Sc₂Zn₃In₃ (Pm, no. 6) / DFT-r2SCAN / DOS at EF: 0.33 per eV per atom
VMnFeIr (F-43m, no. 216) / DFT-r2SCAN / DOS at EF: 0.40 per eV per atom
Nb₇Ni₆ (R-3m, no. 166) / DFT-r2SCAN / DOS at EF: 0.98 per eV per atom
ScHfFeNi (P4mm, no. 99) / DFT-r2SCAN / DOS at EF: 0.47 per eV per atom
Sr₂Cu₄Al₅ (Fmmm, no. 69) / DFT-r2SCAN / DOS at EF: 0.35 per eV per atom
Sc₅Sb₄As (I4/mmm, no. 139) / DFT-r2SCAN / DOS at EF: 0.14 per eV per atom
V₃Cr₃B₈ (Pmm2, no. 25) / DFT-r2SCAN / DOS at EF: 0.37 per eV per atom
YMg₁₄Mn (Amm2, no. 38) / DFT-r2SCAN / DOS at EF: 0.47 per eV per atom
SrPd₅P₃ (Cmcm, no. 63) / DFT-r2SCAN / DOS at EF: 0.35 per eV per atom
AgPd₃S₄ (P4₂/m, no. 84) / DFT-r2SCAN / DOS at EF: 0.27 per eV per atom
Hf₃Pd₂CuAl₃ (P-62m, no. 189) / DFT-r2SCAN / DOS at EF: 0.40 per eV per atom
ScHfPSe (R3m, no. 160) / DFT-r2SCAN / DOS at EF: 0.20 per eV per atom